First-principles data

Nb<sub>4</sub>VGa<sub>3</sub> in #140, (101) facet, 11.1 Å thick; HSE06 hybrid DFT (remark: doubtful: it includes the strain energy of another functional's geometry); surface energy 2.4 J/m²
Cu<sub>2</sub>NiCl<sub>6</sub> in #12, (100) facet; r2SCAN+U; surface energy 0.1 J/m²
TlNbI<sub>3</sub>Br<sub>2</sub>Cl in #1, (1-10) facet; r2SCAN+rVV10; surface energy 0.2 J/m²
ε-VO(PO4) in Cc, (010) surface; r2SCAN meta-GGA; surface energy 0.9 J/m²